First-principles data

When AgBiTe2 in R-3m is calculated with r²SCAN+rVV10, the unit cell volume (hexagonal axes, 12 atoms) is 348.4 Å³. When InGaAlTe$_4$ in I-4 is calculated with DFT (LDA), the unit cell volume is 433.7 Å³, the number of formula units Z is 2 and the volume per atom is 30.98 Å³. We ran DFT-PBEsol on RhPt5 in Cmmm and found that its unit cell volume (Z = 2) is 177.4 Å³. When magnesium silicide in Fm-3m is calculated with PBEsol+D3(BJ), the unit cell volume (Z = 4) is 243.7 Å³ and the volume per atom is 20.31 Å³.